{"formula": "Ge7S2Se3Te2", "sg": "Cm, no. 8", "case": "neutral antisite S on the Te sublattice (site 2 of 2), simulation box of 42 atoms", "xc": "B3LYP+SOC", "computed largest energy gap near the Fermi level [eV]": 0.977, "computed HOMO-LUMO gap [eV]": 0.977}
{"formula": "MgInGaSe4", "sg": "I-4, no. 82", "xc": "hybrid DFT (HSE06)", "computed minimum direct energy gap [eV]": 2.52}
{"formula": "ThCo2Si2", "sg": "I4/mmm, no. 139", "xc": "DFT (r2SCAN)", "principal component of the electric field gradient at the thorium site [×10²¹ V/m²]": -13.1, "η_Q(Th)": 0.00, "unsigned quadrupole coupling constant (QCC) of Th [MHz]": 984, "highest zero-field quadrupole resonance frequency of the Th nuclei [MHz]": 295, "principal component of the electric field gradient at the cobalt site [×10²¹ V/m²]": -2.91, "η_Q(Co)": 0.00}
{"formula": "Mg2CdZnS4", "sg": "P-4m2, no. 115", "xc": "DFT (PBEsol)", "static ε_r": 8.0}
{"formula": "LiPaNi4", "sg": "F-43m, no. 216", "xc": "DFT (r2SCAN)", "interband imaginary permittivity ε″ at 3 eV": 18, "interband imaginary permittivity ε″ at 5 eV": 9.3}
{"formula": "V3CrAl", "sg": "C2/m", "xc": "DFT (r2SCAN)", "stiffness coefficient c11 [GPa]": 192, "stiffness coefficient c12 [GPa]": 80.0, "stiffness coefficient c13 [GPa]": 102, "stiffness coefficient c22 [GPa]": 220, "stiffness coefficient c23 [GPa]": 76.9, "stiffness coefficient c33 [GPa]": 226}
{"formula": "CsClI6", "sg": "R-3m, no. 166", "xc": "PBEsol+D3(BJ)", "remark": "doubtful: it includes the strain energy of another functional's geometry", "E_form [eV atom⁻¹]": -0.86}
{"formula": "Zn2CdO3", "sg": "Immm, no. 71", "xc": "SCAN+rVV10", "computed VBM–CBM gap [eV]": 0.68}
{"formula": "C26H38CuN4O8", "sg": "P1, no. 1", "xc": "r2SCAN+rVV10", "d_NN(H–C) [angstrom]": 1.07, "d_NN(C–O) [angstrom]": 1.23, "d_NN(N–C) [angstrom]": 1.33, "d_NN(Cu–O) [angstrom]": 1.93}
{"formula": "diamond (100)–LaPt2 interface", "xc": "DFT (r2SCAN)", "specific interfacial energy [J/m2]": 4.44}
{"formula": "SrCaPd2Sn4", "sg": "Amm2, no. 38", "xc": "DFT (r2SCAN)", "unsigned quadrupole coupling constant (QCC) of Ca [MHz]": 1.27, "highest zero-field quadrupole resonance frequency of the Ca nuclei [MHz]": 0.260}
{"formula": "AgCu2PS4", "sg": "I-42m, no. 121", "xc": "DFT (r2SCAN)", "position of the strongest infrared absorption band [cm⁻¹]": 473, "integrated molar absorption coefficient of the strongest IR band [km/mol]": 1068, "IR intensity summed over all modes [km/mol]": 2026, "highest polar longitudinal optical phonon frequency [cm⁻¹]": 506}
{"formula": "Sc8C2O", "sg": "C2/m", "xc": "DFT (r2SCAN)", "DOS near E_F (about ±0.4 eV) [states/eV per atom]": 0.984}
{"formula": "Rh2Se3", "sg": "P-31c, no. 163", "xc": "DFT (r2SCAN)", "reflectance at 450 nm [%]": 45, "reflectance at 550 nm [%]": 47, "reflectance at 633 nm [%]": 48, "reflectance at 650 nm [%]": 49}
{"formula": "Ta2Ag2C", "sg": "R-3m, no. 166", "xc": "DFT (PBEsol)", "frequency of the lowest Γ-point optical mode (negative values denote imaginary frequencies) [cm⁻¹]": 67.32}
{"formula": "HfZr2Ti", "sg": "I-4m2, no. 119", "xc": "DFT (r2SCAN)", "d_NN(Hf–Ti) [angstrom]": 3.12, "d_NN(Hf–Zr) [angstrom]": 3.12, "closest Zr–Zr contact distance [angstrom]": 3.12}
{"formula": "NiPd2Zn3", "sg": "P-3m1", "xc": "DFT (r2SCAN)", "Ni 3d orbital occupancy per atom": 9.1, "occupied Ni 3d band centre relative to E_F [eV]": -1.61, "Pd 4d orbital occupancy per atom": 9.6, "occupied Pd 4d band centre relative to E_F [eV]": -3.54, "Zn 3d orbital occupancy per atom": 10, "occupied Zn 3d band centre relative to E_F [eV]": -7.49}
{"formula": "strontium hafnate (SrHfO3)", "sg": "P4/mbm, no. 127", "xc": "DFT (r2SCAN)", "energy spacing of the two uppermost valence bands [eV]": 0.00}
{"formula": "Nb3AsTe3", "sg": "P63/m, no. 176", "case": "(10-10) surface plane, Te termination above Nb", "xc": "DFT (r2SCAN)", "outward displacement of the outermost Te atoms relative to the slab centre [angstrom]": 0.16}
{"formula": "YRuPO", "sg": "P4/nmm, no. 129", "xc": "r2SCAN+SOC", "DOS near E_F (about ±0.2 eV) [states/eV per atom]": 0.273}
{"formula": "LiSb2Te4", "sg": "R-3m, no. 166", "xc": "r2SCAN+rVV10", "elastic shear modulus [GPa]": 16, "Young's modulus [GPa]": 42}
{"formula": "Ag2IF·H2O", "sg": "P21, no. 4", "xc": "DFT (r2SCAN)", "powder SHG coefficient [pm/V]": 1.74, "maximum SHG coefficient d for parallel pump and harmonic polarizations [pm/V]": 2.99, "Miller's delta [pm/V]": 0.039}
{"formula": "ScHf2NbO8", "sg": "I-4, no. 82", "xc": "DSH", "computed largest energy gap near the Fermi level [eV]": 5.731, "computed HOMO-LUMO gap [eV]": 5.731}
{"formula": "In4PbBi3", "sg": "I4/mcm, no. 140", "xc": "r2SCAN+rVV10", "hyperbolic window width ΔE [eV]": 0.00, "chroma C*": 1, "color coordinate L*": 92, "a* value": -1, "b* value": 1, "lowest plasma energy ħω_p over all polarisations [eV]": 2.59}
{"formula": "Ba2Ag3Te4", "sg": "Cmce, no. 64", "xc": "r2SCAN+rVV10", "principal component of the electric field gradient at the barium site [×10²¹ V/m²]": -2.75, "η_Q(Ba)": 0.15, "unsigned quadrupole coupling constant (QCC) of Ba [MHz]": 15.7, "highest zero-field quadrupole resonance frequency of the Ba nuclei [MHz]": 7.86}
{"formula": "CsLaCdSe3", "sg": "Cmcm, no. 63", "xc": "r2SCAN+rVV10", "hull distance [meV atom⁻¹]": 0.0, "cohesive energy E_c [eV atom⁻¹]": 4.06, "calculated density [g/cm^3]": 5.15}
{"formula": "CaTi2S4", "sg": "C2/m, no. 12", "xc": "DFT (r2SCAN)", "mean net atomic charge of Ca from Bader analysis [e]": 1.51, "mean net atomic charge of Ti from Bader analysis [e]": 1.72, "mean net atomic charge of S from Bader analysis [e]": -1.24}
{"formula": "MnCo", "sg": "Cmmm", "xc": "DFT (PBEsol)", "remark": "not the ground state; doubtful", "frequency of the lowest Γ-point optical mode (negative values denote imaginary frequencies) [cm⁻¹]": 177.6}
{"formula": "MnPdCu2", "sg": "Pmmn, no. 59", "xc": "DFT (r2SCAN)", "density of states at the Fermi level [per eV per atom]": 0.39}
{"formula": "HfCu6Al", "sg": "Pmm2, no. 25", "xc": "DFT (r2SCAN)", "bulk modulus K [GPa]": 151}
{"formula": "Mg2Y6Ga3Si", "sg": "I4mm, no. 107", "case": "(001) biaxial strain, ε_∥ = -2.4%, ε_⊥ = 0", "xc": "DFT (PBEsol)", "frequency of the lowest Γ-point optical mode (negative values denote imaginary frequencies) [cm⁻¹]": 84.63}
{"formula": "HgCd4O5", "sg": "C2/m", "case": "electrons", "xc": "r2SCAN + SOC", "remark": "The undoped crystal's own electrons and holes change the coefficient by 10 μV/K or more up to 10²⁰ per cm³ at 300 K, up to 10²⁰ at 600 K and up to 10²⁰ at 900 K, and the second set's often at heavier doping and lower temperature too. Those values, of which some even have their sign reversed, hang on the overlap, and on giving electrons and holes the same relaxation time. r2SCAN can close a real gap", "highest power factor normalised by the relaxation time at room temperature [×10¹⁰ W/(m K² s)]": 0.56, "highest power factor normalised by the relaxation time at 600 K [×10¹⁰ W/(m K² s)]": 2.1, "highest power factor normalised by the relaxation time at 900 K [×10¹⁰ W/(m K² s)]": 4.3}